- Y3InO6 (space group #148), yttrium self-interstitial (Y_i): r2SCAN with HSE06 band edges (remark: further charges may be stable) (3+/+) thermodynamic transition level above the valence band edge 2.94 eV, (3+/+) thermodynamic transition level below the conduction band edge 2.26 eV
- BaSr2GaO4F (space group I4/mcm), V on Ga's site: DD-RSH-CAM (2+/+) thermodynamic transition level above the valence band edge 2.80 eV, (2+/+) thermodynamic transition level below the conduction band edge 4.63 eV, (+/0) thermodynamic transition level above the valence band edge 4.09 eV, (+/0) thermodynamic transition level below the conduction band edge 3.34 eV, (0/-) thermodynamic transition level above the valence band edge 6.17 eV
- OII-HfO2, fluorine at the oxygen position (FO), 4c site (0.48, 0.25, 0.84): HSE06 hybrid DFT (+/0) thermodynamic transition level above the valence band edge 4.96 eV, (+/0) thermodynamic transition level below the conduction band edge 0.02 eV
- Ga2Te5 (space group #36), iodine at the tellurium position (ITe), 4a site at (0, 0.14, 0.57): r2SCAN+rVV10 with HSE06 band edges (+/-) thermodynamic transition level above the valence band edge 1.04 eV, (+/-) thermodynamic transition level below the conduction band edge 0.20 eV
- BaBi2O4 (space group C2/m), N on O's site, site 4i at 0.08 0 0.17: HSE06 hybrid DFT (3+/2+) thermodynamic transition level above the valence band edge 0.97 eV, (3+/2+) thermodynamic transition level below the conduction band edge 2.75 eV
- AgCuAl2S4 (space group #121), aluminum-on-copper antisite defect (AlCu): DD-RSH-CAM (remark: further charges may be stable) (2+/0) thermodynamic transition level above the valence band edge 2.40 eV, (2+/0) thermodynamic transition level below the conduction band edge 0.89 eV
- Y2Hf2O5Se2 (space group #139), magnesium at the yttrium position (MgY): r2SCAN with HSE06 band edges (remark: further charges may be stable) (0/-) thermodynamic transition level above the valence band edge 0.13 eV, (0/-) thermodynamic transition level below the conduction band edge 2.97 eV
- CuAl3As2Se2 (space group #115), magnesium at the copper position (MgCu): r2SCAN with HSE06 band edges (+/0) thermodynamic transition level above the valence band edge 1.98 eV, (+/0) thermodynamic transition level below the conduction band edge 0.05 eV
- BaS2 (space group #15), barium vacancy defect (VBa): r2SCAN+rVV10 with HSE06 band edges (remark: further charges may be stable) (2+/+) thermodynamic transition level above the valence band edge 0.03 eV, (2+/+) thermodynamic transition level below the conduction band edge 2.68 eV, (+/0) thermodynamic transition level above the valence band edge 0.50 eV, (+/0) thermodynamic transition level below the conduction band edge 2.21 eV, (0/-) thermodynamic transition level above the valence band edge 0.90 eV, (0/-) thermodynamic transition level below the conduction band edge 1.81 eV
- YOF (space group #62), carbon at the oxygen position (CO): HSE06 hybrid DFT (4+/2+) thermodynamic transition level above the valence band edge 2.82 eV, (4+/2+) thermodynamic transition level below the conduction band edge 3.84 eV, (2+/+) thermodynamic transition level above the valence band edge 2.87 eV, (2+/+) thermodynamic transition level below the conduction band edge 3.79 eV, (-/2-) thermodynamic transition level above the valence band edge 4.26 eV, (-/2-) thermodynamic transition level below the conduction band edge 2.39 eV
- Ta4Co5As5 (space group #82), arsenic vacancy defect (VAs), 2c site (0, 0.5, 0.25): HSE06 hybrid DFT (remark: further charges may be stable) (+/0) thermodynamic transition level above the valence band edge 1.13 eV, (+/0) thermodynamic transition level below the conduction band edge 0.76 eV, (0/-) thermodynamic transition level above the valence band edge 1.34 eV, (0/-) thermodynamic transition level below the conduction band edge 0.54 eV
- BaSbO(BO3) (space group Pnma), F on O's site, site 4c at 0.41 0.25 0.58: r2SCAN with HSE06 band edges (+/-) thermodynamic transition level above the valence band edge 3.14 eV, (+/-) thermodynamic transition level below the conduction band edge 1.70 eV